crystal  space group  functional  result
Zr5ZnSb2  I4/mcm, #140  DFT (r2SCAN)  cell volume V (32 atoms) 684.2 Å³
N2H8AtCl  F-43m, #216  DFT (PBEsol)  volume of the unit cell (Z = 4) 562.6 Å³
SiC (silicon carbide)  Cc, #9  DFT (PBEsol)  unit cell volume 259.8 Å³; number of formula units Z 12
AgIn2AsSe2  I-4m2, #119  r2SCANh  volume of the unit cell (12 atoms) 336.6 Å³
Na2MgZnAs2  P-4m2  DFT-LDA  volume of the conventional unit cell 121.3 Å³; number of formula units Z 1
rhombohedral boron nitride  -  rev-vdW-DF2  cell volume V (hexagonal axes, Z = 3) 53.41 Å³
Ba3GeTe4  Pm-3m, #221  DFT (PBEsol)  unit cell volume (Z = 1) 313.4 Å³
ScInN2  C2/m, #12  PET-MAD-S 1.6 (machine-learned potential)  unit-cell volume 191.0 Å³; number of formula units Z 4
Sr2CoMoO6  I4/m  DFT (r2SCAN)  volume of the conventional unit cell 244.6 Å³; number of atoms in the cell 20
Rb4Cl3F  Pm-3m, #221  DFT (PBEsol)  unit-cell volume 260.8 Å³; number of formula units Z 1
V3Mo5  P4/mmm, #123  DFT (PBEsol)  unit-cell volume 114.8 Å³; number of formula units Z 1
InGa3N3As  P3m1, #156  PET-OMat-S (machine-learned potential)  unit-cell volume (Z = 1) 123.4 Å³
NiCd  P4/mmm, #123  DFT (r2SCAN)  volume of the unit cell 29.30 Å³; number of formula units Z 1
Bi2Se5  Fdd2, #43  PET-OMat-S+D3(BJ) (machine-learned potential)  unit-cell volume (56 atoms) 1859 Å³
Ti3VN4  Cmmm, #65  DFT (r2SCAN)  volume of the unit cell 148.8 Å³; number of formula units Z 2
CdZn2S2Te  P3m1, #156  hybrid DFT (HSE06)  cell volume V 148.5 Å³; number of atoms in the cell 6
TiCuAl  Imma  MACE-MPA-0 (machine-learned potential)  volume of the conventional unit cell 176.8 Å³; number of formula units Z 4
LiLuNiGe  F-43m, #216  PET-OMat-S (machine-learned potential)  unit cell volume (Z = 4) 238.4 Å³
KCa2InBr6  Amm2, #38  r2SCAN+rVV10  unit cell volume 630.8 Å³; number of atoms in the cell 20
Sc6C3Sb2HF  P3m1, #156  DFT (r2SCAN)  unit cell volume 201.0 Å³; number of atoms in the cell 13
KAgNpS3  Cmcm, #63  DFT (r2SCAN)  unit cell volume (Z = 4) 603.8 Å³; volume per atom 25.16 Å³
Nb2Zn  P4/nmm  hybrid DFT (HSE06)  volume of the conventional unit cell (6 atoms) 102.5 Å³
Cs3Au3Sb2  Cccm  DFT (r2SCAN)  unit cell volume (32 atoms) 1298 Å³; volume per atom 40.56 Å³
V8MoCr2  C2/m, #12  DFT (r2SCAN)  conventional cell volume 290.6 Å³; number of atoms in the cell 22
Mg3SnSi2O8  C2/m, #12  DFT (r2SCAN)  volume of the conventional unit cell (Z = 2) 335.7 Å³
Ba2SrCaSe3S  P1, #1  DFT (PBEsol)  cell volume V 485.9 Å³; number of formula units Z 2
InAlAs2  P3m1, #156  SCAN  volume of the unit cell 101.5 Å³; number of atoms in the cell 4
GeSnO4  Pmn2_1, #31  DFT-LDA  volume of the conventional unit cell 126.5 Å³; number of formula units Z 2
Cu4As2Se  P-6m2, #187  MACE-MPA-0 (machine-learned potential)  unit cell volume (Z = 1) 134.8 Å³
K2CaHfS4  P2/m, #10  vdW-DF2  volume of the unit cell 208.0 Å³; number of formula units Z 1
LaAu5  P4/mmm, #123  r2SCAN-L  cell volume V 126.6 Å³; number of atoms in the cell 6
SrCdSnH2  P3m1, #156  MACE-MPA-0 (machine-learned potential)  unit cell volume 95.58 Å³; number of atoms in the cell 5